Simulation summary

formula; space group; method; result
TaCo2IrH; Pmma; r2SCAN; "cell volume 106.8 Å³; number of atoms in the cell 10"
Ba2MgS2I2; I4/mmm; r2SCAN; cell volume (14 atoms) 450.2 Å³
BeZn4S2Se3; R3m; HSE06; "cell volume (hexagonal axes) 621.4 Å³; number of atoms in the cell 30; volume per atom 20.71 Å³"
CsRbPtCl3Br3; R3m; PBE; "cell volume (hexagonal axes) 916.6 Å³; number of atoms in the cell 27"
Zr3SnH; Pm-3m; optB88-vdW; cell volume (Z = 1) 91.34 Å³
AgCo(SeO4)2; C2/m; r2SCAN+U; "cell volume 318.2 Å³; number of atoms in the cell 24"
SrIr2BeB; P4/mmm; PBEsol; "cell volume 166.9 Å³; number of formula units Z 2; volume per atom 16.69 Å³"
Ti6Nb17MoO36; P1; r2SCAN+U; "cell volume 784.8 Å³; number of atoms in the cell 60"
CsMg4B3N6; P-1; r2SCAN; cell volume (Z = 2) 445.2 Å³
As2Se6S6; R32; r2SCAN+rVV10; "cell volume (hexagonal axes) 1195 Å³; number of formula units Z 3"
Ta2Bi2O; I4/mmm; r2SCAN+rVV10; "cell volume 3474 Å³; number of formula units Z 32"
CoHfSnO6; P-31c; r2SCAN+U+rVV10; "cell volume (18 atoms) 196.0 Å³; volume per atom 10.89 Å³"
BaMnO3 (barium manganite); Pm-3m; r2SCAN+U; cell volume (5 atoms) 59.65 Å³
CsAlOS; Pmm2; MACE-MPA-0 (machine-learned potential); cell volume (4 atoms) 91.77 Å³
YPd2Bi; Pmmn; r2SCAN; "cell volume 163.8 Å³; number of formula units Z 2"
ordered BiSBr0.5I0.25Cl0.25; Fmm2; HSE06+D3; cell volume (48 atoms) 1565 Å³